When a defect pair of Zr-site Ge and an O vacancy in monoclinic ZrO2 in P2_1/c is calculated with r2SCAN, the metastable ε(2+/+) − Ev is 2.69 eV and the metastable ε(+/0) − Ev is 1.97 eV.